CHGNet 0.3.0 (machine-learned potential) predicts that BaCoCu2O4 (P4/mmm) has a unit cell volume (Z = 1) of 121.7 Å³. MACE-MPA-0 (machine-learned potential) gives IrCuZnGa (I-4m2, no. 119) a unit cell volume (Z = 2) of 109.7 Å³. r2SCAN predicts that La12Co6Ge (Im-3, no. 204) has a unit cell volume (Z = 2) of 1037 Å³. HSEsol predicts that PbMg3Zn12Te16 (I-4m2) has a unit cell volume of 1910 Å³ and a number of atoms in the cell of 64. PBEsol gives ScAlN2 (Pmc21, no. 26) a unit cell volume of 93.62 Å³ and a number of atoms in the cell of 8. MS2 predicts that TiWRu2 (P4/mmm, no. 123) has a unit cell volume (4 atoms) of 57.21 Å³ and a volume per atom of 14.30 Å³. PBEsol predicts that LaCrGe3 (P63/mmc, no. 194) has a unit cell volume of 184.1 Å³, a number of formula units Z of 2 and a volume per atom of 18.41 Å³. r2SCAN predicts that Rb2Li3MnS4 (Ibam, no. 72) has a unit cell volume (40 atoms) of 894.0 Å³. PBEsol gives MgCd2SeTe2 (C2, no. 5) a unit cell volume (Z = 2) of 337.8 Å³. MACE-MPA-0+D3(BJ) (machine-learned potential) gives rock-salt CaTe a unit cell volume of 248.9 Å³ and a number of atoms in the cell of 8. PBEsol gives Sn2S3Se (Ima2, no. 46) a unit cell volume of 575.0 Å³, a number of formula units Z of 4 and a volume per atom of 23.96 Å³. SevenNet-l3i5 (machine-learned potential) predicts that Ba2IrAu (R3m, no. 160) has a unit cell volume (hexagonal axes) of 459.3 Å³ and a number of atoms in the cell of 12. r2SCAN predicts that K2Hf2O5 (Pnna) has a unit cell volume of 540.7 Å³, a number of atoms in the cell of 36 and a volume per atom of 15.02 Å³. PBEsol predicts that DyAgCu4 (I-4m2, no. 119) has a unit cell volume (Z = 2) of 173.7 Å³ and a volume per atom of 14.47 Å³. r2SCAN predicts that Cs2AuRhO4 (Amm2, no. 38) has a unit cell volume (Z = 2) of 392.8 Å³ and a volume per atom of 24.55 Å³. r2SCAN predicts that BaZnSn (P63/mmc, no. 194) has a unit cell volume of 380.4 Å³, a number of atoms in the cell of 12 and a volume per atom of 31.70 Å³. r2SCAN predicts that YTa3N6 (P21/m, no. 11) has a unit cell volume (Z = 2) of 214.2 Å³ and a volume per atom of 10.71 Å³. BEEF-vdW gives Ga2AlSb3 (F222, no. 22) a unit cell volume (24 atoms) of 593.3 Å³. LDA predicts that CdO (Fm-3m, no. 225) has a unit cell volume (8 atoms) of 100.5 Å³. PW91 predicts that rock-salt ScN (Fm-3m, no. 225) has a unit cell volume of 91.97 Å³ and a number of formula units Z of 4. r2SCAN predicts that MnU4N8 (P4/mmm, no. 123) has a unit cell volume (Z = 2) of 315.4 Å³. r2SCAN+U+rVV10 predicts that CsCoCl4 (I41/a, no. 88) has a unit cell volume of 780.7 Å³ and a number of atoms in the cell of 24. PBEsol predicts that CuAu2Zn (I-4m2, no. 119) has a unit cell volume of 118.6 Å³ and a number of formula units Z of 2. MS-B86bl predicts that MgZrZn6 (P4/mmm, no. 123) has a unit cell volume (8 atoms) of 130.1 Å³. PBEsol predicts that Ag2CuAl (Cm) has a unit cell volume of 119.0 Å³ and a number of atoms in the cell of 8. LDA predicts that B2 ScCu has a unit cell volume (2 atoms) of 31.97 Å³. LDA predicts that TiMo2S3Se3 (Cm, no. 8) has a unit cell volume (Z = 2) of 326.9 Å³. r2SCAN gives Hf2ZrTi2O10 (R3m) a unit cell volume (hexagonal axes) of 457.2 Å³ and a number of formula units Z of 3. RPBE gives PtPdNi2Si4 (Pm) a unit cell volume (Z = 1) of 112.4 Å³ and a volume per atom of 14.06 Å³. r2SCAN predicts that La2ZrScBiSb (Imm2, no. 44) has a unit cell volume of 351.6 Å³ and a number of atoms in the cell of 12. rVV10 gives Hf2PtS3Se3 (Cm) a unit cell volume (18 atoms) of 411.7 Å³. r2SCAN predicts that Ni9N (P312, no. 149) has a unit cell volume of 510.0 Å³ and a number of formula units Z of 5.